Computed values

Li1 Se3 W3 (#53); r²SCAN; volume per atom 22.2 Å3/atom
Ba2YTaO6 (Fm-3m), compare: mixture; RPBE against the same mixture; RPBE reaction energy for formation from the competing phases -26 meV atom⁻¹
Mn2 Ni1 Zn1(110) surface (#123), 4.1 Å thick film; GGA-PBEsol; E_vac − E_F 4.58 eV
Fe4AsP (Pm); r²SCAN; D_calc 7.37 g/cc; energy relative to competing phases 70 meV atom⁻¹; cohesion energy 4.29 eV/atom; Fermi-level density of states 0.41 per eV per atom